Simulation summary

With DFT (r2SCAN), we obtain for In2MgY2 (P4/mbm) a states at the Fermi level per eV per atom of its element (Y 4d) of 0.90, a states at the Fermi level per eV per atom of its element (In 5s) of 0.027 and a states at the Fermi level per eV per atom of its element (In 5p) of 0.51.